First-principles data

| crystal | symmetry | case | functional | result |
|---|---|---|---|---|
| tetragonal Zr<sub>2</sub>FeIr<sub>2</sub>CoAl<sub>2</sub> | P-4m2 | +1.5% uniaxial strain along [001], other dimensions held | PBEsol+DMFT | calculated electronic band gap 0.00 eV |
| tetragonal intermetallic Sc<sub>3</sub>TiCo<sub>4</sub> | P4/mmm | - | DFT (r2SCAN) | mean atomic volume 14.9 A^3/atom |